Simulation summary

La_Ni at the NiGe(101)/Ge(111) interface, at a coverage of 1.79 × 10¹⁴ atoms cm⁻² by HSE (remark: another sort of site lies lower; a lone dopant may differ; an idealized interface; the same calculation in r2SCAN failed its lab check) -> energy of segregation to the interface from within NiGe -3.41 eV
ZrSi₂(010)/Si(001) interface with C substituted for Si, at a coverage of 1.69 × 10¹⁴ atoms cm⁻² by r²SCAN (remark: another sort of site lies lower; the contact is strongly strained; a lone dopant may differ; an idealized interface; this method failed its lab check) -> segregation energy from bulk Si -0.25 eV, energy of segregation to the interface from within ZrSi₂ -1.37 eV, relative solute energy in bulk ZrSi₂ (solute in bulk Si taken as zero) 1.12 eV
interstitial hydrogen impurity at the interface between Mo(110) and 4H-SiC(0001), at a coverage of 1.22 × 10¹⁴ atoms cm⁻² by HSE (remark: the contact is strongly strained; the reference site may not be converged; a lone dopant may differ; an idealized interface; the same calculation in r2SCAN failed its lab check on Si and Ge) -> segregation energy referenced to the 4H-SiC interior (negative favours the interface) -2.96 eV, segregation energy from bulk Mo -0.90 eV, E_bulk(impurity in Mo) − E_bulk(impurity in 4H-SiC) -2.06 eV
P segregated on the Si site at the C49-TiSi₂(021)/Si(110) contact interface, at a coverage of 0.6 × 10¹⁴ atoms cm⁻² by r²SCAN (remark: the contact is strongly strained; the reference site may not be converged; an idealized interface; this method failed its lab check) -> segregation energy from bulk Si -1.12 eV, segregation energy referenced to the C49-TiSi₂ interior (negative favours the interface) -0.61 eV
Sn_(Ge,Si) at the Ti₅Si₃(0001)/Si₀.₅Ge₀.₅(111) interface, at a coverage of 1.88 × 10¹⁴ atoms cm⁻² by r²SCAN (remark: another sort of site lies lower; the contact is strongly strained; an idealized interface; this method failed its lab check) -> energy of segregation to the interface from within Si₀.₅Ge₀.₅ -0.70 eV, energy of segregation to the interface from within Ti₅Si₃ -0.89 eV, partition energy in Ti₅Si₃ relative to Si₀.₅Ge₀.₅ 0.19 eV